formula; space group; functional; result
NaBaSb; P4/nmm; vdW-DF3-opt2; "cell volume 208.4 Å³; number of atoms in the cell 6; volume per atom 34.73 Å³"
orthorhombic Ba2 Bi1 Li2 Sb1; Imma; DFT-r2SCAN; cell volume (Z = 4) 766.8 Å³